Calculated properties

| Compound | Theory | Interface energy [J/m2] |
|---|---|---|
| MgRh/diamond(100) stack | r2SCAN meta-GGA | 4.18 |
| Pt on SiGe(001) | r2SCAN meta-GGA | -4.13 |
| V3Rh/silicon(110) stack | r2SCAN meta-GGA | 0.34 |
| Zr2Rh/indium phosphide (100) stack | r2SCAN meta-GGA | -0.76 |